{"formula": "kamiokite (Fe₂Mo₃O₈)", "xc": "r2SCAN+U", "magnetic moment [μB/formula unit]": 0.00}
{"formula": "CaAcZn₂", "sg": "Fm3̄m", "xc": "PBEsol", "magnetic moment [μB/formula unit]": 0.00}
{"formula": "SrGeSe₂", "sg": "Pmc2₁", "xc": "HSE06+D3", "total spin moment [μB per formula unit]": 0.00}
{"formula": "Ba₂NiPoO₆", "sg": "Fm3̄m", "xc": "r2SCAN+U", "net magnetic moment per formula unit [μB]": 0.00}
{"formula": "CoRuCu", "sg": "P3m1", "xc": "r²SCAN", "remark": "the magnetic order is undecided", "net magnetic moment [μB/formula unit]": 0.00}
{"formula": "HoMnO3", "sg": "Pnma", "xc": "r2SCAN+U", "remark": "4f moments left out", "total magnetic moment per formula unit [μB]": 4.0}
{"formula": "Lu₁₆Bi₁₅AuO₄₈", "sg": "P1", "xc": "r²SCAN", "net magnetic moment [μB per formula unit]": 2.00}
{"formula": "Al₃₂O₄₇", "sg": "P2", "xc": "r²SCAN", "magnetic moment [μB per formula unit]": 0.00}
{"formula": "GdTl3", "sg": "Pm-3m", "xc": "r²SCAN", "net magnetic moment [μB/formula unit]": 0.00}
{"formula": "Rb2MnBr5", "sg": "P4/mmm", "xc": "r2SCAN+U+rVV10", "remark": "the magnetic order is undecided", "net magnetic moment [μB/formula unit]": 4.0}
{"formula": "MnNi₆GeTe", "sg": "Amm2", "xc": "r2SCAN+rVV10", "net moment [μB/formula unit]": 0.1}
{"formula": "CsBe₆Si₉P₁₅", "sg": "Cmcm", "xc": "r2SCAN+rVV10", "net moment [μB/formula unit]": 0.00}